First-principles data

When CuPd2F6 (C2/c, No. 15) is calculated with r2SCAN+rVV10, the distance to the convex hull is 163 meV atom⁻¹, the cohesive energy per atom is 3.45 eV/atom and the crystal density is 5.37 g/cm³.

We ran r2SCAN on Gd3Bi5O12 (I-43m, No. 217) and found that its distance to the convex hull is 0.0 meV atom⁻¹, its cohesive energy per atom is 5.12 eV/atom, its crystal density is 8.35 g/cm³ and its heat of formation with spin-orbit effects included is -2.139 eV/atom.

When CsHIF (Cm) is calculated with r2SCAN+rVV10, the distance to the convex hull is 5 meV atom⁻¹, the cohesive energy per atom is 3.10 eV/atom, the crystal density is 3.87 g/cm³ and the heat of formation with spin-orbit effects included is -1.728 eV/atom.

We ran r2SCAN+U on CeSmO2Cl2 (P4mm, No. 99) (remark: 4f levels left out) and found that its distance to the convex hull is 4 meV atom⁻¹, its crystal density is 5.89 g/cm³ and its net magnetisation (Sm-4f moments not included) is 1 μB per formula unit.

When Cs2K3NpO6 (C2/m, No. 12) is calculated with r2SCAN, the distance to the convex hull is 30 meV atom⁻¹, the cohesive energy per atom is 4.28 eV/atom, the crystal density is 4.71 g/cm³ and the heat of formation with spin-orbit effects included is -2.202 eV/atom.

We ran r2SCAN+rVV10 on Ba3Te2F2 (C2/m, No. 12) and found that its distance to the convex hull is 82 meV atom⁻¹, its cohesive energy per atom is 4.87 eV/atom, its crystal density is 5.38 g/cm³ and its heat of formation with spin-orbit effects included is -2.947 eV/atom.

We ran r2SCAN+rVV10 on Bi3AsTe6 (R3m, No. 160) and found that its distance to the convex hull is 21 meV atom⁻¹, its cohesive energy per atom is 2.75 eV/atom, its crystal density is 7.33 g/cm³ and its heat of formation with spin-orbit effects included is -0.123 eV/atom.

We ran r2SCAN+rVV10 on Cs4SnSiSe6 (Cm, No. 8) and found that its distance to the convex hull is 4 meV atom⁻¹, its cohesive energy per atom is 3.45 eV/atom, its crystal density is 4.22 g/cm³ and its heat of formation with spin-orbit effects included is -1.145 eV/atom.

We ran r2SCAN+rVV10 on ZnZrCl6 (P-31c, No. 163) and found that its distance to the convex hull is 8 meV atom⁻¹, its cohesive energy per atom is 3.82 eV/atom and its crystal density is 3.09 g/cm³.

When RbKSiTe2S (C2/m) is calculated with r2SCAN+rVV10, the distance to the convex hull is 17 meV atom⁻¹, the cohesive energy per atom is 3.40 eV/atom, the crystal density is 3.44 g/cm³ and the heat of formation with spin-orbit effects included is -0.955 eV/atom.

When monoclinic AgSCN is calculated with r2SCAN, the distance to the convex hull is 268 meV atom⁻¹, the cohesive energy per atom is 4.34 eV/atom and the crystal density is 3.85 g/cm³. In the lab, AgSCN (C2/c) shows a density of 3.746 g/cm³.

We ran r2SCAN+rVV10 on C26H20N2 (C2, No. 5) and found that its distance to the convex hull is 180 meV atom⁻¹, its cohesive energy per atom is 5.32 eV/atom and its crystal density is 1.36 g/cm³.